DFT results

Cd4GeS6 (space group Cc) by perturbation theory (r2SCAN) -> optical dielectric constant (AMSET input) 5.6
AgBaTe₃Y (space group Cmcm), electrons as charge carriers by HSE06 + SOC -> thermopower at 600 K for a doping level of 1e+18 cm⁻³ -522 μV/K, thermopower at 600 K for a doping level of 1e+19 cm⁻³ -326 μV/K, thermopower at 600 K for a doping level of 1e+20 cm⁻³ -147 μV/K, thermopower at 600 K for a doping level of 1e+21 cm⁻³ -42 μV/K
La₃N₆Nb₂ (space group I4/mmm) by r²SCAN (remark: metallic, and in good metals electrons carry most of the heat) -> bulk modulus divided by modulus of rigidity 1.99, speed of longitudinal sound waves 6.37 km s⁻¹, S-wave velocity VS 3.50 km s⁻¹, Debye-averaged speed of sound 3.90 km s⁻¹, Debye temperature TD 468 K, lower limit of lattice thermal conductivity 1.2 W m⁻¹ K⁻¹
Mg2CoGa3 (space group Cmcm) by r²SCAN -> magnetization M 0.0 Bohr magnetons per atom
As₄Ba₄Ta (space group P4₂/nmc) by HSE -> largest unsigned sphere-projected magnetic moment among tantalum sites 0.14 μ_B
Au₂Sr₃Zn₃ (space group Cmcm) by r²SCAN -> formation energy -0.5 eV atom⁻¹
Ge₃Si₂Sn₃ (space group R3m) by BEEF-vdW (remark: doubtful: it includes the strain energy of another functional's geometry) -> formation energy 0.2 eV atom⁻¹
ScN (100) (Fm3̄m)/ErAuSn (100) (F4̄3m) heterojunction by r2SCAN+rVV10 with HSE06 band edges (remark: 4f levels left out) -> VBO (ScN relative to ErAuSn) -1.34 eV, CBO (ScN relative to ErAuSn) -0.44 eV
Ga₂Mg₈Zn (space group C2/m) by r²SCAN -> perceptual lightness L* 91, CIELAB a* (+ red, − green) -1, colour coordinate b* -2, CIELAB chroma C* 2
Cl₆PaRb₂ (space group P3̄m1) by r2SCAN+rVV10 -> energy above the convex hull 0.0 meV atom⁻¹, cohesive energy (E_coh) 4.20 eV atom⁻¹, mass density 3.77 g/cm3, spin-orbit-corrected formation energy per atom -2.372 eV atom⁻¹
Pt₂Zn (space group P2/m) by r²SCAN -> C44 58.6 GPa, C55 44.7 GPa, C66 90.2 GPa, C15 -27.1 GPa, C25 20.8 GPa, C35 -8.3 GPa
CoScZn (space group P31m) by PBEsol+DMFT -> largest persistent d-electron local moment in the paramagnet 0.165 μ_B, maximum equal-time d-shell moment 1.371 μ_B